According to r2SCAN meta-GGA, the Mn-Co-Al compound Mn2CoAl3 (P4/mmm, tetragonal) has an energy above the ground-state hull of 14 meV/atom, a cohesive energy of 4.04 eV atom⁻¹, an electronic density of states at the Fermi level N(EF) of 0.36 per eV per atom, a bare linear specific-heat coefficient γb of 5.16 mJ/(mol K²) and a crystallographic density Dx of 5.32 g/cm³. At the r2SCAN meta-GGA level, the Ca-Mg-Au-In compound CaMgAuIn (Cmc2_1, orthorhombic) shows an energy above the ground-state hull of 4 meV/atom, a cohesive energy of 3.04 eV atom⁻¹, an electronic density of states at the Fermi level N(EF) of 0.41 per eV per atom, a bare linear specific-heat coefficient γb of 3.84 mJ/(mol K²), a crystallographic density Dx of 6.67 g/cm³ and a ΔEf with SOC of -0.653 eV atom⁻¹. According to r2SCAN meta-GGA, the copper rhodium oxide CuRhO2 (P6_3/mmc, hexagonal) has a constant-volume heat capacity at 50 K of 14.0 J/(mol K), a constant-volume heat capacity at 100 K of 31.2 J/(mol K), a constant-volume heat capacity at 200 K of 58.0 J/(mol K), a constant-volume heat capacity at 298 K of 74.4 J/(mol K), a constant-volume heat capacity at 600 K of 92.0 J/(mol K) and a constant-volume heat capacity at 1000 K of 96.8 J/(mol K). At the PBEsol+DMFT level, TiNb2Mo3 (Cmmm) (+0.75% biaxial strain in the (010) plane) shows a γel of 17.064 mJ/(mol K²). At the r2SCAN+U level, MnV2TeO7 (P-1, triclinic) shows a vibrational entropy at 50 K of 13 J/(mol K), a vibrational entropy at 100 K of 51 J/(mol K), a vibrational entropy at 200 K of 135 J/(mol K), a vibrational entropy at 298 K of 209 J/(mol K), a vibrational entropy at 600 K of 371 J/(mol K) and a vibrational entropy at 1000 K of 504 J/(mol K). According to r2SCAN meta-GGA, PdAu3Zn4 (Pmma) has an energy above the ground-state hull of 7 meV/atom, a cohesive energy of 2.85 eV atom⁻¹, an electronic density of states at the Fermi level N(EF) of 0.26 per eV per atom, a bare linear specific-heat coefficient γb of 4.88 mJ/(mol K²), a crystallographic density Dx of 13.11 g/cm³ and a ΔEf with SOC of -0.321 eV atom⁻¹. At the r2SCAN meta-GGA level, BaSr2Ca5 (Pbam) shows an energy above the ground-state hull of 21 meV/atom, a cohesive energy of 1.99 eV atom⁻¹, an electronic density of states at the Fermi level N(EF) of 0.60 per eV per atom, a bare linear specific-heat coefficient γb of 11.36 mJ/(mol K²) and a crystallographic density Dx of 2.17 g/cm³. According to PBEsol+DMFT, the calcium iron silicide CaFeSi2 (Cmcm, orthorhombic) (under 2.5 GPa pressure) has a γel of 12.004 mJ/(mol K²). At the PBEsol+DMFT level, Mo3Ru2Ni (P-6m2) shows a γel of 14.808 mJ/(mol K²). At the r2SCAN+rVV10 level, the thallium silver gold chloride Tl3AgAu2Cl9 (P-3m1, trigonal) shows an energy above the ground-state hull of 34 meV/atom, a cohesive energy of 2.79 eV atom⁻¹, an electronic density of states at the Fermi level N(EF) of 0.14 per eV per atom, a bare linear specific-heat coefficient γb of 5.1 mJ/(mol K²), a crystallographic density Dx of 6.25 g/cm³ and a ΔEf with SOC of -0.770 eV atom⁻¹. According to r2SCAN+rVV10, the barium gold sulfide BaAuS6 (P-1, triclinic) has a constant-volume heat capacity at 50 K of 64.0 J/(mol K), a constant-volume heat capacity at 100 K of 119.2 J/(mol K), a constant-volume heat capacity at 200 K of 164.0 J/(mol K), a constant-volume heat capacity at 298 K of 180.8 J/(mol K), a constant-volume heat capacity at 600 K of 194.4 J/(mol K) and a constant-volume heat capacity at 1000 K of 197.6 J/(mol K). At the r2SCAN meta-GGA level, the vanadium tungsten germanide V6WGe (Pm-3, cubic) shows an energy above the ground-state hull of 37 meV/atom, a cohesive energy of 5.17 eV atom⁻¹, an electronic density of states at the Fermi level N(EF) of 0.70 per eV per atom, a bare linear specific-heat coefficient γb of 13.12 mJ/(mol K²), a crystallographic density Dx of 8.51 g/cm³ and a ΔEf with SOC of -0.181 eV atom⁻¹. At the r2SCAN meta-GGA level, CuGa2 with Pd on 1 of 7 Cu sites shows a volumetric change from elements to compound of -8.40 %, a ΔHf of -0.133 eV/atom and a formation energy relative to competing phases of 0.00075 eV/atom. According to r2SCAN meta-GGA, the zirconium gallium carbide Zr10Ga6C (P-31m, trigonal) has an energy above the ground-state hull of 2 meV/atom, a cohesive energy of 5.47 eV atom⁻¹, an electronic density of states at the Fermi level N(EF) of 0.75 per eV per atom, a bare linear specific-heat coefficient γb of 29.9 mJ/(mol K²) and a crystallographic density Dx of 6.82 g/cm³. According to r2SCAN meta-GGA, the Ta-Mn-Al compound Ta4Mn5Al (P4/mmm, tetragonal) has an energy above the ground-state hull of 54 meV/atom, a cohesive energy of 5.28 eV atom⁻¹, an electronic density of states at the Fermi level N(EF) of 0.28 per eV per atom, a bare linear specific-heat coefficient γb of 6.6 mJ/(mol K²), a crystallographic density Dx of 11.75 g/cm³ and a ΔEf with SOC of -0.136 eV atom⁻¹. At the r2SCAN+rVV10 level, the barium niobium sulfide Ba2NbS4 (I4/mmm, tetragonal) shows an energy above the ground-state hull of 15 meV/atom, a cohesive energy of 5.31 eV atom⁻¹, an electronic density of states at the Fermi level N(EF) of 0.29 per eV per atom, a bare linear specific-heat coefficient γb of 4.76 mJ/(mol K²) and a crystallographic density Dx of 4.53 g/cm³.